With r²SCAN, we obtain for tetragonal Ti9InGa2 (P4/mmm, no. 123) a largest magnetic moment from the spin density integrated over an atomic sphere of 0.57 μB and a total energy of the lowest non-AM ordering minus that of the lowest AM ordering of -5.3 meV per magnetic atom.
With r²SCAN, we obtain for orthorhombic Cr5MnRh6 (Cmmm, no. 65) a largest magnetic moment from the spin density integrated over an atomic sphere of 3.70 μB.
With r²SCAN, we obtain for hexagonal Hf2Mn3Ge (P6_3/mmc, no. 194) a largest magnetic moment from the spin density integrated over an atomic sphere of 3.15 μB and a total energy of the lowest non-AM ordering minus that of the lowest AM ordering of -101 meV per magnetic atom.
With r²SCAN, we obtain for cubic V6RhAu (Pm-3, no. 200) a largest magnetic moment from the spin density integrated over an atomic sphere of 0.77 μB.
With r2SCAN+rVV10, we obtain for trigonal NiTa4S8 (P-3m1, no. 164) a largest magnetic moment from the spin density integrated over an atomic sphere of 0.88 μB.
Calculations on Sc4FeGa (P-1) with r²SCAN yield a largest magnetic moment from the spin density integrated over an atomic sphere of 2.03 μB.
With r²SCAN, we obtain for tetragonal VRh4Zn2Ge (P4/mmm, no. 123) a largest magnetic moment from the spin density integrated over an atomic sphere of 1.28 μB.
Calculations on tetragonal Sr5IrSnN2 (P4/mmm, no. 123) with r2SCAN+rVV10 yield a largest magnetic moment from the spin density integrated over an atomic sphere of 0.66 μB.
With r²SCAN, we obtain for orthorhombic YMn5Ge3 (Cmcm, no. 63) a largest magnetic moment from the spin density integrated over an atomic sphere of 3.74 μB, a mean spin splitting ⟨ΔEs⟩ of the filled bands (topmost 1 eV) of 0.029 eV, a mean spin-splitting energy over the first 1 eV of the unoccupied bands of 0.021 eV, a maximal spin polarization P of the charge current of 23 % and a total energy of the lowest non-AM ordering minus that of the lowest AM ordering of 1.0 meV per magnetic atom.
With r²SCAN, we obtain for cubic MnIn4 (Im-3m, no. 229) a largest magnetic moment from the spin density integrated over an atomic sphere of 3.16 μB.
Calculations on triclinic CsAgCo2Cl8 (P1, no. 1) with r2SCAN+U+rVV10 yield a largest magnetic moment from the spin density integrated over an atomic sphere of 2.80 μB.
Calculations on CeUCl6 (P-6) with r2SCAN+U yield a largest magnetic moment from the spin density integrated over an atomic sphere of 2.77 μB.
With r²SCAN, we obtain for tetragonal Y5Co2Pd (I4/mcm, no. 140) a largest magnetic moment from the spin density integrated over an atomic sphere of 1.22 μB and a total energy of the lowest non-AM ordering minus that of the lowest AM ordering of -32 meV per magnetic atom.
With r2SCAN+rVV10, we obtain for hexagonal CrMoS4 (P-6m2, no. 187) a largest magnetic moment from the spin density integrated over an atomic sphere of 1.65 μB.
With r2SCAN+U+rVV10, we obtain for MnIn2Cl4 (Pbam) a largest magnetic moment from the spin density integrated over an atomic sphere of 4.47 μB, a mean spin splitting ⟨ΔEs⟩ of the filled bands (topmost 1 eV) of 0.013 eV, a mean spin-splitting energy over the first 1 eV of the unoccupied bands of 0.012 eV and a total energy of the lowest non-AM ordering minus that of the lowest AM ordering of 0.4 meV per magnetic atom.
With r²SCAN, we obtain for Co2RhSe4 (P-1) a largest magnetic moment from the spin density integrated over an atomic sphere of 1.27 μB.
Calculations on skutterudite EuFe4Sb12 with r²SCAN yield a largest magnetic moment from the spin density integrated over an atomic sphere of 6.89 μB.
Calculations on tetragonal VTe4 (P4/mcc, no. 124) with r2SCAN+rVV10 yield a largest magnetic moment from the spin density integrated over an atomic sphere of 1.83 μB.
Calculations on MnCl2·H2O (Pnma) with r2SCAN+U+rVV10 yield a largest magnetic moment from the spin density integrated over an atomic sphere of 4.18 μB, a mean spin splitting ⟨ΔEs⟩ of the filled bands (topmost 1 eV) of 0.002 eV, a mean spin-splitting energy over the first 1 eV of the unoccupied bands of 0.002 eV and a total energy of the lowest non-AM ordering minus that of the lowest AM ordering of 0.0 meV per magnetic atom.
With r²SCAN, we obtain for tetragonal MnIrPtGa (I-4m2, no. 119) a largest magnetic moment from the spin density integrated over an atomic sphere of 3.86 μB.
With r²SCAN, we obtain for monoclinic Li4ScOsO6 (C2, no. 5) a largest magnetic moment from the spin density integrated over an atomic sphere of 1.38 μB.
With r2SCAN+U+rVV10, we obtain for triclinic CsKFeBr4 (P-1, no. 2) a largest magnetic moment from the spin density integrated over an atomic sphere of 3.52 μB.
With r2SCAN+U, we obtain for CaVAs2O7 (P21/c) a largest magnetic moment from the spin density integrated over an atomic sphere of 0.71 μB and a total energy of the lowest non-AM ordering minus that of the lowest AM ordering of -0.6 meV per magnetic atom.
With r²SCAN, we obtain for UIrGa5 (P4/mmm) a largest magnetic moment from the spin density integrated over an atomic sphere of 2.21 μB.
Calculations on monoclinic YbYCl6 (C2, no. 5) with r2SCAN+rVV10 yield a largest magnetic moment from the spin density integrated over an atomic sphere of 0.87 μB.
Calculations on orthorhombic CrFeIr2 (Pmmm, no. 47) with r²SCAN yield a largest magnetic moment from the spin density integrated over an atomic sphere of 3.11 μB.
Calculations on cubic Co2CrIn (Fm-3m, no. 225) with r²SCAN yield a largest magnetic moment from the spin density integrated over an atomic sphere of 2.72 μB.
Calculations on orthorhombic Sr4TiRuO8 (Cmmm, no. 65) with r²SCAN yield a largest magnetic moment from the spin density integrated over an atomic sphere of 1.09 μB.
Calculations on Li2CaIrCl8 (P-1) with r2SCAN+rVV10 yield a largest magnetic moment from the spin density integrated over an atomic sphere of 0.48 μB.